Calculated properties

formula  space group  functional  result
CsTaO2F2  P4/mmm  r2SCAN+rVV10  calculated least direct gap 3.48 eV
FeCr2O8  C2/m  r2SCAN+U  calculated least direct gap 0.70 eV
Li2Be(CN2)2  I-42d  HSE06  calculated least direct gap 5.58 eV; density 1.54 g/cm³; energy above competing phases 11 meV/atom
Li4MgP2  R-3m  HSE06  calculated least direct gap 2.08 eV; density 1.83 g/cm³
Cd<sub>2</sub>Cs<sub>3</sub>F<sub>7</sub>  P4/mmm, #123  HSE06  calculated least direct gap 6.70 eV
BeB<sub>2</sub>O<sub>4</sub>  I-42d, #122  r2SCAN  calculated least direct gap 8.70 eV
K<sub>3</sub>SbO<sub>3</sub>  R3m, #160  r2SCAN+rVV10  calculated least direct gap 2.37 eV
BaSrI4  P21/c  HSEsol  calculated least direct gap 4.72 eV; density 4.72 g/cm³; energy above competing phases 16 meV/atom
AlTl<sub>2</sub>Se<sub>2</sub>Br  I-4m2, #119  HSE06+D3  calculated least direct gap 2.25 eV; density 7.03 g/cm³; energy above competing phases 45 meV/atom
2H-barium nickelate  -  HSE06  calculated least direct gap 3.26 eV
Cu<sub>2</sub>LuBS<sub>4</sub>  I-42m, #121  HSE06  calculated least direct gap 0.89 eV
LiCaCo(OH)6  P-31c  r2SCAN+rVV10  calculated least direct gap 2.57 eV
K<sub>2</sub>Rb<sub>4</sub>Cs<sub>3</sub>As<sub>3</sub>  P-3m1, #164  HSE06  calculated least direct gap 1.66 eV
TiNaON  Pmmn, #59  HSE06  calculated least direct gap 2.05 eV
ZnKP  P6<sub>3</sub>/mmc, #194  r2SCAN  calculated least direct gap 1.35 eV
Li2SiB2O6  Fdd2  HSE06  calculated least direct gap 8.52 eV
cesium hexafluorohafnate (Cs<sub>2</sub>HfF<sub>6</sub>)  Fm-3m, #225  HSE06  calculated least direct gap 9.48 eV
silicon tetrafluoride (SiF<sub>4</sub>)  I-43m, #217  optB86b-vdW  calculated least direct gap 8.44 eV
CaLi<sub>2</sub>SiS<sub>4</sub>  I-42m, #121  r2SCANh  calculated least direct gap 3.73 eV; density 2.26 g/cm³; energy above competing phases 9 meV/atom
W<sub>2</sub>Ba<sub>5</sub>O<sub>11</sub>  C2/m, #12  r2SCAN+rVV10  calculated least direct gap 3.21 eV
BiLiSe<sub>2</sub>  P-3m1, #164  HSE06  calculated least direct gap 1.65 eV
CaB2O4  Ama2  PBE  calculated least direct gap 5.79 eV
BiLuO<sub>3</sub>  R3c, #161  r2SCANh  calculated least direct gap 4.48 eV; density 9.34 g/cm³
SnNH  P2<sub>1</sub>3, #198  HSE06  calculated least direct gap 2.29 eV